Simulation summary

| compound | functional | conventional cell volume (Z = 4) [Å³] |
|---|---|---|
| zinc-blende cobaltous oxide | hybrid DFT (HSE06) | 94.64 |